DFT results

compound & symmetry & functional & result \\
\hline
MgHf3Pd4 & P4/mmm & r2SCAN & mean Mg Bader volume 5.8 Å³; mean Hf Bader volume 14.0 Å³; mean Pd Bader volume 23.5 Å³ \\
Cl4 In2 Zn1 & P2$_{1}$ & r²SCAN+rVV10 & mean Zn Bader volume 11.8 Å³; mean In Bader volume 30.2 Å³; mean Cl Bader volume 30.2 Å³ \\